DFT results

Task: estimate the r2SCAN result for Ba3In4Ge2 (space group C2/m).
Answer: elastic constant C46 -2.8 GPa

Q: What does r2SCAN give for Ni3Np2P4 (space group P-4m2)?
A: The average volume per atom is 15.5 Å³/atom.

Q: What does r2SCAN give for GdFeCoSi2 (space group I-4m2)?
A: The ρ × λ (worst axis) is 17.5 ×10⁻¹⁶ Ω m² and the spin polarization P of the electric current is 2 %.

Task: estimate the r²SCAN+U result for Li6Co2O7 (space group P-1).
Answer: n(Co 3d) per atom summed over filled states 6.9, centroid of the occupied Co 3d PDOS (E_VBM = 0) -3.49 eV, n(O 2p) per atom summed over filled states 5.1 and centroid of the occupied O 2p PDOS (E_VBM = 0) -2.45 eV